Al1 Na3 P2 (Ibam) was studied in r²SCAN, where its cell volume equals 535.4 Å³ and its number of formula units Z equals 4.
Al2 As1 Ga1 In1 P3 (Pmm2) was studied in PET-OMat-S (machine-learned potential), where its cell volume (8 atoms) equals 182.4 Å³ and its volume per atom equals 22.81 Å³.
C11b MoSi2 was studied in PET-OMat-S (machine-learned potential), where its cell volume (Z = 2) equals 81.41 Å³.
Eu1 O4 Pr1 Ti1 (Pccn) was studied in r2SCAN+U, where its cell volume (56 atoms) equals 774.5 Å³.
Zn3S2Te (I-4m2) was studied in r²SCAN, where its cell volume (12 atoms) equals 268.1 Å³.
Mo2 Te8 V1 W1 (Pm) was studied in PBE+D3(BJ), where its cell volume equals 286.3 Å³, its number of formula units Z equals 1 and its volume per atom equals 23.86 Å³.
Al12 Li12 Mg5 (I-43m) was studied in r²SCAN, where its cell volume (Z = 2) equals 1028 Å³.
Within r²SCAN, Ni9 Pt7 (R-3m) is found to have a cell volume (hexagonal axes) of 628.3 Å³, a number of atoms in the cell of 48 and a volume per atom of 13.09 Å³.
Within r²SCAN, Bi2 I1 Lu1 O4 (P4/mmm) is found to have a cell volume (Z = 1) of 146.1 Å³ and a volume per atom of 18.26 Å³.
Within GGA-PBEsol, Pt4 Ru1 (I4/m) is found to have a cell volume of 146.7 Å³ and a number of formula units Z of 2.
Within HSE, Pd1 Te1 (P6_3mc) (remark: doubtful: it relaxed to a cell whose proportions differ from the given one's by over 8%) is found to have a cell volume (4 atoms) of 100.2 Å³.
Within DFT-LDA, Li3Ag (Fm-3m) is found to have a cell volume of 242.2 Å³ and a number of formula units Z of 4.
In2Ga4Sb3As3 (P3m1) was studied in GGA-PBE, where its cell volume (12 atoms) equals 346.5 Å³.
Co5 Ga1 Mn6 (Pmmm) was studied in r²SCAN, where its cell volume equals 143.2 Å³ and its number of formula units Z equals 1.
Within DFT-LDA, cubic antiperovskite Mg3NSb is found to have a cell volume of 78.78 Å³ and a number of formula units Z of 1.
Within DFT-LDA, Co (Fm-3m) is found to have a cell volume (4 atoms) of 40.08 Å³.
Within MACE-MPA-0+D3(BJ) (machine-learned potential), In1 S3 Si1 (C2/m) is found to have a cell volume of 438.4 Å³ and a number of formula units Z of 4.
As1 Ga1 In1 N1 (Pmm2) was studied in GGA-PBEsol, where its cell volume equals 74.27 Å³, its number of atoms in the cell equals 4 and its volume per atom equals 18.57 Å³.
Within r2SCAN+rVV10, BaCaSe2 (R-3m) is found to have a cell volume (hexagonal axes, 12 atoms) of 368.2 Å³.
Within GFN1-xTB (tight binding), C1 Si7 (Pm) is found to have a cell volume of 151.4 Å³ and a number of atoms in the cell of 8.
Fe5 Sn1 (Cmmm) was studied in r2SCAN+rVV10, where its cell volume (12 atoms) equals 157.6 Å³ and its volume per atom equals 13.13 Å³.
Within r²SCAN, Ag2 Se1 Te1 Tl2 (P-6m2) is found to have a cell volume of 170.4 Å³, a number of atoms in the cell of 6 and a volume per atom of 28.41 Å³.
Cu5 Sb3 Th1 (Cmcm) was studied in r2SCAN+rVV10, where its cell volume (36 atoms) equals 675.4 Å³ and its volume per atom equals 18.76 Å³.
Within optB88-vdW, Hf1 Pt4 Se9 Te1 (P3m1) is found to have a cell volume (15 atoms) of 348.8 Å³ and a volume per atom of 23.26 Å³.